First-principles data

Q: What does PBE give for A15 SnNb₃?
A: The cell volume V (Z = 2) is 150.2 Å³.

Task: estimate the r²SCAN result for orthorhombic Ga₄Pt₂Na in #62.
Answer: cell volume V (28 atoms) 481.3 Å³

Q: What does PBEsol give for orthorhombic Nb₈C₃N₅ in #38?
A: The cell volume V is 347.3 Å³ and the number of formula units Z is 2.

Q: What does HSE06+D3 give for orthorhombic InKSe₂ in #43?
A: The cell volume V is 961.3 Å³ and the number of atoms in the cell is 32.

Q: What does LDA give for monoclinic Nb₅TaN₆ in #8?
A: The cell volume V is 252.1 Å³, the number of atoms in the cell is 24 and the volume per atom is 10.51 Å³.

Task: estimate the PBE result for rhombohedral YKS₂ in #166.
Answer: cell volume V (hexagonal axes, Z = 3) 314.1 Å³

Q: What does rev-vdW-DF2 give for trigonal BiCuNF in #156?
A: The cell volume V is 68.12 Å³ and the number of atoms in the cell is 4.

Task: estimate the PET-OMat-S (machine-learned potential) result for monoclinic SnZnLi₂STe₃ in #8.
Answer: cell volume V 463.0 Å³ and number of formula units Z 2